First-principles data

## Sc5AlSn3 (P63/mcm)
r²SCAN results
states at the Fermi level: 0.86 per eV per atom

## La4SiN2 (#63)
r²SCAN results
states at the Fermi level: 0.53 per eV per atom

## intermetallic Pd15Cu4In (#123)
r²SCAN results
states at the Fermi level: 0.99 per eV per atom

## intermetallic Y5Co2In2 (#2)
r²SCAN results
states at the Fermi level: 0.51 per eV per atom